DFT results

HSE06 run on rhombohedral ordered In0.25Al0.75P0.5Sb0.5 [#160], +1% isotropic strain within the (0001) plane finished: lowest zone-center optical phonon frequency (negative if imaginary) = 46.18 cm-1
PET-OMat-S+D3(BJ) (machine-learned potential) run on orthorhombic GaCl [#63], [001] axis strained uniaxially by +1.6% (remark: doubtful: it relaxed to a cell whose proportions differ from the given one's by over 8%) finished: lowest zone-center optical phonon frequency (negative if imaginary) = 61.76 cm-1
r²SCAN run on CsKNaSb [P-3m1] finished: lowest zone-center optical phonon frequency (negative if imaginary) = 35.80 cm-1
HSE06 run on tetragonal Mn3Al2Nb [#123], using the HfAl2Mn3 cell parameters finished: lowest zone-center optical phonon frequency (negative if imaginary) = 107.5 cm-1